Calculated properties

cubic antiperovskite La₃AlC, constrained to the La₃AlO lattice by PBEsol → average DOS within approximately ±0.2 eV of the Fermi level 0.789 states/eV per atom
NaSn₂VBr₈ (space group P2/m, #10) by r2SCAN+U+rVV10 → convex hull distance ΔE_hull 67 meV per atom, density 4.30 g/cm³, formation energy with SOC -1.000 eV atom⁻¹